When CrRh2Pd (R-3m) is calculated with r²SCAN, the calculated E_gap is 0.00 eV.
We ran rev-vdW-DF2 on PbSnSe2 (P4/mmm, #123) (lattice fixed to that of PbSnS2) and found that its calculated E_gap is 0.00 eV.
When Sr3AsI3 (P21/m, #11) is calculated with r2SCAN+rVV10, the calculated E_gap is 1.97 eV.
When Co2Pb5 (R-3m, #166) is calculated with optB88-vdW, the calculated E_gap is 0.00 eV.
When 2H-LiNbSe2 is calculated with HSE06, the calculated E_gap is 1.01 eV.
We ran HSE06 on tetragonal KN3 (I4/mcm, #140) and found that its calculated E_gap is 5.53 eV.
We ran sX-LDA on SrPdP6 (C2/m) and found that its calculated E_gap is 0.31 eV.
When AgIn3As2Te2 (P-4m2) is calculated with r2SCAN+rVV10, the calculated E_gap is 0.00 eV.
When K2UBr4Cl2 (C2/m, #12) is calculated with HSE06, the calculated E_gap is 3.04 eV.
We ran revTPSS on ErCl3 (C2/m, #12) (remark: it relaxed far from the starting structure; 4f levels left out) and found that its calculated E_gap is 5.47 eV.
We ran HSE12 on SiSbSe3 (R-3, #148) and found that its calculated E_gap is 1.18 eV.
We ran r²SCAN on HoD3-type SmH3 (remark: 4f levels left out) and found that its calculated E_gap is 0.14 eV.
When the (010) face of La8CuSn2 (P-1, #2) (12.9-Å-thick slab) is calculated with HSE06, the calculated E_gap is 0.00 eV.
Measurements on unstrained SiO2 (phase not stated) find a band gap of 9.0 eV (indirect). We ran DD-PBE0 on SiO2 (P6322) (-3% uniaxial strain along [1-100]) (remark: doubtful: the cells may differ in a second way, such as a distortion that only some of them made, so their differences needn't come from the stated change) and found that its calculated E_gap is 10.27 eV.
We ran HSE06 on LiYbW2O8 (P2/c, #13) and found that its calculated E_gap is 4.63 eV.
We ran WC on MgLa2ZrO6 (R-3, #148) (ε_biax = +1.5% in the (0001) plane, all other strains zero) and found that its calculated E_gap is 4.19 eV.